Simulation summary

Crystal  Symmetry  Method  Result
SnGe4Te5  #8  SevenNet-l3i5 (machine-learned potential)  cell volume 588.8 Å³; number of formula units Z 2
V2NbGa2  #127  PET-MAD-S 1.6 (machine-learned potential)  unit cell volume 148.2 Å³; number of formula units Z 2
Ti2Cu4Ni2B  #139  DFT (r2SCAN)  unit-cell volume (18 atoms) 213.9 Å³; volume per atom 11.88 Å³
Ge6SnTe8  #148  r²SCAN+rVV10  cell volume (hexagonal axes) 1390 Å³; number of formula units Z 3; volume per atom 30.89 Å³